compound, symmetry, method, crystallographic density D_x [g cm⁻³], atomization energy per atom [eV/atom]
orthorhombic Al3O4F, "Cmcm, no. 63", DFT-r2SCAN, 3.36, 6.16